Computed values

crystal & symmetry & functional & energy offset between the first and second valence bands [eV] \\
\hline
LuO(OH) (lutetium oxyhydroxide) & P2$_1$/m & DFT (r2SCAN) & 0.27 \\
C$_{17}$H$_{16}$ClNO & P2$_1$ & r²SCAN+rVV10 & 0.00 \\
K$_3$Y$_3$TeS$_8$ & R$\bar{3}$m & r²SCAN+rVV10 & 0.65 \\
RbSeS$_2$ & P1 & r²SCAN+rVV10 & 0.22 \\
LuAcS$_3$ & Cmcm & DFT (r2SCAN) & 0.16 \\
cubic sodium selenoantimonate & I$\bar{4}$3m & r²SCAN+rVV10 & 0.00 \\
KGeH$_3$ (potassium germyl) & Pnma & DFT (r2SCAN) & 0.00 \\
Y(TeO$_3$)F & P2$_1$/m & DFT (r2SCAN) & 0.00 \\